{"compound": "ordered HgSe0.75S0.25", "space_group": "Pm", "method": "rev-vdW-DF2", "median optical transition energy [eV]": 3.456}
{"compound": "Ta2InYO8", "space_group": "P2", "method": "DFT (PBEsol)", "median optical transition energy [eV]": 7.804}
{"compound": "tetragonal YNbO4", "space_group": "I41/a", "system": "+2% biaxial strain in the (001) plane", "method": "r2SCAN-L", "median optical transition energy [eV]": 7.804, "E_strained − E_unstrained [meV/atom]": 8.985, "average in-plane stress (σxx + σyy)/2 (tensile > 0) [GPa]": 6.046}
{"compound": "ordered CaZr0.5Ti0.5O3", "space_group": "P4/mmm", "method": "DFT (PBEsol)", "median optical transition energy [eV]": 6.408}
{"compound": "CdPb3S4", "space_group": "P-43m", "method": "DFT (PBEsol)", "median optical transition energy [eV]": 4.246}
{"compound": "ordered In0.25Ga0.5Al0.25Sb", "space_group": "C2", "method": "r2SCAN meta-GGA", "median optical transition energy [eV]": 3.389}
{"compound": "RhBiS", "space_group": "P213", "method": "mBJ", "median optical transition energy [eV]": 2.282}
{"compound": "TaLaSrBaO6", "space_group": "Cm", "method": "r2SCAN meta-GGA", "median optical transition energy [eV]": 8.574}
{"compound": "SO2", "space_group": "Aea2", "system": "+1.6% uniaxial strain along [100], other dimensions held", "method": "rev-vdW-DF2", "median optical transition energy [eV]": 8.492, "E_strained − E_unstrained [meV/atom]": -0.124, "uniaxial stress σ (positive in tension) [GPa]": 0.271}
{"compound": "SnCd3Pb2S6", "space_group": "P3m1", "system": "in the Pb2Cd3SnSe6 lattice", "method": "DFT (PBEsol)", "remark": "doubtful: this method may have relaxed the cell to another structure than the given one", "median optical transition energy [eV]": 2.842}
{"compound": "YScO3", "space_group": "Pnma", "method": "SCAN", "median optical transition energy [eV]": 8.855}
{"compound": "Al7N3Sb2As2", "space_group": "P1", "system": "on the lattice of Ga7N3Sb2As2", "method": "r2SCAN meta-GGA", "median optical transition energy [eV]": 4.267}
{"compound": "Ca3As2 (tricalcium diarsenide)", "space_group": "P63/mmc", "method": "G0W0+BSE", "median optical transition energy [eV]": 4.026}
{"compound": "CdCs2SbH", "space_group": "P21/m", "method": "TASK", "median optical transition energy [eV]": 5.214}